| compound | space group | method | result |
|---|---|---|---|
| Mn2Cl3F | C2/m | r²SCAN+U+rVV10 | E_exf per unit area 8.8 meV/Å^2; energy per atom required to isolate a layer from the bulk 32 meV/atom; exfoliation energy for a more favorable stacking order 10.4 meV/Å^2; IE (monolayer) 7.28 eV |
| HfAgCuAl | F-43m, No. 216 | DFT (PBEsol) | min. optical phonon freq. at Γ (imag. as negative) 123.7 cm⁻¹ |